{"formula": "cubic La₂Sn₂O₇ (lanthanum stannate)", "sg": "Fd3̄m", "case": "Sc substitutional on Sn, site fraction 1/8", "xc": "HSE06", "remark": "doubtful: it includes the strain energy of another functional's geometry", "substitution energy E_sub [eV]": -1.97}
{"formula": "LaMgFe4", "sg": "F-43m", "xc": "r2SCAN with spin–orbit coupling", "orbital magnetic moment of lanthanum with spins along the a axis [Bohr magnetons]": -0.013, "orbital magnetic moment of iron with spins along the a axis [Bohr magnetons]": 0.035}
{"formula": "ZnC4N6", "sg": "Pnma", "case": "holes", "xc": "r2SCAN with spin–orbit coupling", "remark": "The holes are so heavy that they may hop rather than move in bands, which the calculation assumes", "maximum PF/τ at room temperature [×10¹⁰ W/(m K² s)]": 12, "maximum PF/τ at 600 K [×10¹⁰ W/(m K² s)]": 12, "maximum PF/τ at 900 K [×10¹⁰ W/(m K² s)]": 12}
{"formula": "tetragonal BaBi₂Ta₂O₉ (barium bismuth tantalate)", "sg": "I4/mmm", "xc": "r2SCAN", "remark": "has imaginary modes", "largest imaginary phonon frequency [1/cm]": -82, "largest phonon frequency in the Brillouin zone [1/cm]": 937, "maximum longitudinal phonon frequency at the Gamma point [1/cm]": 791}
{"formula": "hexagonal calcium tin oxide (Ca₂Sn₃O₈)", "sg": "P6₃mc", "xc": "r2SCAN", "phonon free energy at 50 K [meV/atom]": 65, "phonon free energy at 100 K [meV/atom]": 64, "phonon free energy at 200 K [meV/atom]": 55, "phonon free energy at 298 K [meV/atom]": 39, "phonon free energy at 600 K [meV/atom]": -47, "phonon free energy at 1000 K [meV/atom]": -216}
{"formula": "hexagonal rubidium zinc arsenide (RbZnAs)", "sg": "P6̄m2", "xc": "PBEsol+D3(BJ)", "directional harmonic mean hole mass ⟨1/m_h*⟩⁻¹ [m₀]": 0.168}
{"formula": "orthorhombic chromium iridium boride (Cr₂Ir₃B₅)", "sg": "Imm2", "xc": "r2SCAN", "modulus of rigidity [GPa]": 165, "Young modulus [GPa]": 409, "ν": 0.24, "density ρ [g cm⁻³]": 12.2, "inverse volume compressibility [GPa]": 262, "universal anisotropy factor A_U": 0.31}
{"formula": "NbNi5Zn4", "sg": "P4/mmm", "xc": "r2SCAN", "bare conduction-electron plasma energy E_p [eV]": 5.11, "minimum unscreened ħω_p over polarizations [eV]": 4.97, "lowest plasmon frequency [eV]": 13.90, "−ε_1/ε_2 at 633 nm": 0.49, "solar absorptance of an opaque sample [%]": 36, "light transmittance τ_v of a 10 nm layer [%]": 29}
{"formula": "tetragonal intermetallic Hf₃Fe₂Ni", "sg": "P4/mmm", "case": "+2% [100] uniaxial strain", "xc": "PBEsol", "remark": "without LO-TO splitting", "highest-frequency Γ mode without LO–TO splitting [1/cm]": 222}
{"formula": "tetragonal intermetallic Ni₁₅Zn₄Al", "sg": "P4/mmm", "xc": "r2SCAN", "resistivity–mean free path product along the worst axis [×10⁻¹⁶ Ω m²]": 12.6, "spin polarisation of the current [%]": 22}
{"formula": "monoclinic potassium scandium neptunium sulfide (K₂ScNpS₄)", "sg": "P2/m", "xc": "r2SCAN+rVV10", "V_zz at the Sc nucleus [×10²¹ V/m²]": 0.94, "asymmetry parameter η of the Sc EFG tensor": 0.36, "absolute value of the nuclear quadrupole coupling constant of scandium [MHz]": 5.02, "Sc NQR frequency ν_NQR (highest line) [MHz]": 1.06}
{"formula": "rhombohedral Am1 Fr2 O12 Te3", "sg": "R3̄m", "xc": "r2SCAN", "cell volume per atom [Å3/atom]": 16.4}